Calculated properties

* monoclinic Ca2Rh2Sn3Zn in Cm: r²SCAN compression modulus 70 GPa
* Cs2Rb2OAt2 in I4/mmm: PET-MAD-S 1.6 (machine-learned potential) compression modulus 9 GPa
* LiRhGeO4 in Imma: r²SCAN compression modulus 147 GPa
* Ta2Pd9Al in P4/mmm: r²SCAN compression modulus 208 GPa